First-principles data

## RuOF2 [Cmmm]
r²SCAN results
volume of the conventional unit cell (Z = 8): 499.5 Å³

## Al6AsSb5 [P3m1]
SevenNet-0 (machine-learned potential) results
volume of the conventional unit cell (Z = 1): 348.7 Å³

## Y4AuSe3 [Cmmm]
r²SCAN results
volume of the conventional unit cell (Z = 2): 394.9 Å³

## Hf4CrC5 [I4/m, #87]
r²SCAN results
volume of the conventional unit cell: 238.4 Å³
number of atoms in the cell: 20

## rock-salt SrS [Fm-3m]
PBE+D3(BJ) results
volume of the conventional unit cell: 214.9 Å³
number of formula units Z: 4
volume per atom: 26.87 Å³

## Ca3Ga3As4 [P21/m, #11]
r²SCAN results
volume of the conventional unit cell: 1857 Å³
number of atoms in the cell: 80

## Ba3W2O9 [R-3c]
r²SCAN results
volume of the conventional unit cell (hexagonal axes): 1252 Å³
number of atoms in the cell: 84

## InAl2N3 [P3m1, #156]
r²SCAN results
volume of the conventional unit cell (6 atoms): 72.34 Å³

## ordered HgTe0.5Se0.5 [P-4m2, #115]
PBEsol results
volume of the conventional unit cell: 127.1 Å³
number of atoms in the cell: 4

## YNb3O6 [R32]
r²SCAN results
volume of the conventional unit cell (hexagonal axes, 30 atoms): 383.4 Å³
volume per atom: 12.78 Å³

## MnRuSi2 [Pmma]
r²SCAN results
volume of the conventional unit cell (8 atoms): 92.40 Å³

## chalcopyrite BeSiAs2 [I-42d, #122]
r²SCAN results
volume of the conventional unit cell (Z = 4): 302.9 Å³

## V2ReMn [Fm-3m, #225]
r²SCAN results
volume of the conventional unit cell: 215.7 Å³
number of formula units Z: 4

## RbCsS [F-43m]
LDA results
volume of the conventional unit cell: 457.4 Å³
number of atoms in the cell: 12

## Sn3S5Se [P3m1]
PBE+D3(BJ) results
volume of the conventional unit cell: 207.1 Å³
number of atoms in the cell: 9

## InGa4As5 [I-4, #82]
GFN1-xTB (tight binding) results
volume of the conventional unit cell: 483.8 Å³
number of formula units Z: 2